Within r2SCAN, SrAg5 [P6/mmm] is found to have a volume of the unit cell of 129.7 Å³ and a number of atoms in the cell of 6.
Al4NiFe3 [Pmma] was studied in r2SCAN, where its unit cell volume equals 195.7 Å³ and its number of formula units Z equals 2.